Task: estimate the DFT-r2SCAN result for magnesium zinc phosphide (MgZn₂P₂) (Pmn2₁).
Answer: unit cell volume (Z = 2) 195.2 Å³

Q: What does PET-OMAD-S (machine-learned potential) give for Li₃Ca intermetallic (Pm-3m)?
A: The unit cell volume is 104.7 Å³ and the number of atoms in the cell is 4.

Task: estimate the BEEF-vdW result for WRu2Pt (P4/mmm).
Answer: unit cell volume (4 atoms) 59.06 Å³

Task: estimate the SevenNet-0 (machine-learned potential) result for Sn2HfSiO8 (P2).
Answer: unit cell volume (12 atoms) 134.3 Å³

Q: What does DFT-r2SCAN give for ZrSi2-type Ge₂Hf?
A: The unit cell volume is 213.6 Å³, the number of formula units Z is 4 and the volume per atom is 17.80 Å³.

Task: estimate the DFT-PBEsol result for CdCu₄S₄Se (R3m).
Answer: unit cell volume (hexagonal axes, Z = 3) 556.9 Å³

Q: What does r2SCAN+rVV10 give for La₂PbBi intermetallic (Pmmn)?
A: The unit cell volume is 557.9 Å³, the number of formula units Z is 4 and the volume per atom is 34.87 Å³.

Q: What does DFT-PBEsol give for Pt₂AgCu₃ intermetallic (Amm2)?
A: The unit cell volume (Z = 2) is 163.5 Å³ and the volume per atom is 13.62 Å³.

Q: What does vdW-DF3-opt2 give for magnesium cadmium sulfide (MgCd₄S₅) (I-4)?
A: The unit cell volume (20 atoms) is 497.2 Å³.

Task: estimate the EAM (force field) result for Fe₂Pt₃Ni₇ intermetallic (C2/m).
Answer: unit cell volume (Z = 2) 276.8 Å³

Q: What does DFT-r2SCAN give for CsPb6 (Fm-3)?
A: The unit cell volume (56 atoms) is 2852 Å³.

Task: estimate the MACE-MPA-0 (machine-learned potential) result for In2Ga2Al2SbAs5 (P1).
Answer: unit cell volume (Z = 1) 316.4 Å³

Q: What does DFT-PBEsol give for Al₄AsInP₂Sb₂ (Imm2)?
A: The unit cell volume (20 atoms) is 504.2 Å³.

Task: estimate the HSE06+D3 result for InGaAlTe3 (Cm).
Answer: unit cell volume (24 atoms) 786.7 Å³ and volume per atom 32.78 Å³

Task: estimate the PET-OMat-S (machine-learned potential) result for vanadium nickel ruthenium silicide (VNi₂Ru₂Si₃) (P-4m2).
Answer: unit cell volume (Z = 1) 99.16 Å³

Q: What does r2SCAN+D3(BJ)-ATM give for indium gallium arsenide (In₃GaAs₄) (Pmm2)?
A: The unit cell volume is 213.2 Å³ and the number of atoms in the cell is 8.

Q: What does DFT-PBEsol give for perovskite CdCsF₃?
A: The unit cell volume (5 atoms) is 88.57 Å³ and the volume per atom is 17.71 Å³.

Q: What does r2SCANh give for N₄SiY₂Zn (I-42m)?
A: The unit cell volume (16 atoms) is 224.7 Å³ and the volume per atom is 14.04 Å³.

Task: estimate the r2SCAN+U result for sodium nickel indium fluoride (NaNi₂InF₈) (C2/m).
Answer: unit cell volume (Z = 2) 312.5 Å³

Task: estimate the r2SCAN+rVV10 result for rhombohedral As₂Te₃.
Answer: unit cell volume (hexagonal axes) 425.1 Å³ and number of atoms in the cell 15

Q: What does DFT-PBEsol give for UCo₃ intermetallic (R-3m)?
A: The unit cell volume (hexagonal axes, 36 atoms) is 455.9 Å³ and the volume per atom is 12.66 Å³.

Task: estimate the PET-OMat-S (machine-learned potential) result for AgAu2Al (P63/mmc).
Answer: unit cell volume (8 atoms) 146.9 Å³

Task: estimate the DFT-PBEsol result for GeO₄Sn (I4₁md).
Answer: unit cell volume 260.2 Å³, number of formula units Z 4 and volume per atom 10.84 Å³

Task: estimate the EAM (force field) result for W (P63/mmc).
Answer: unit cell volume (2 atoms) 28.91 Å³

Q: What does PBE+D3 give for CdZnSe2 (P-4m2)?
A: The unit cell volume is 103.1 Å³, the number of formula units Z is 1 and the volume per atom is 25.77 Å³.

Q: What does DFT-HSE06 give for gallium aluminum selenide (Ga₂Al₃Se₈) (C2/m)?
A: The unit cell volume is 569.5 Å³ and the number of atoms in the cell is 26.

Q: What does r2SCAN+rVV10 give for rubidium thallium protactinium telluride (RbTl₂PaTe₄) (P2/m)?
A: The unit cell volume is 303.4 Å³ and the number of formula units Z is 1.

Q: What does DFT-r2SCAN give for NbCo₃Rh₄ intermetallic (P4/mmm)?
A: The unit cell volume is 106.7 Å³ and the number of atoms in the cell is 8.

Task: estimate the DFT-r2SCAN result for Mg2OsSi3 (P63/mmc).
Answer: unit cell volume 176.6 Å³ and number of formula units Z 2

Q: What does PET-MAD-S 1.6 (machine-learned potential) give for SSeSn (Imma)?
A: The unit cell volume is 606.4 Å³ and the number of atoms in the cell is 24.

Task: estimate the DFT-r2SCAN result for calcium vanadium oxide (CaV₂O₆) (C2/m).
Answer: unit cell volume (18 atoms) 255.8 Å³

Task: estimate the DFT-PBEsol result for Sb (P4/mmm).
Answer: unit cell volume 28.74 Å³ and number of atoms in the cell 1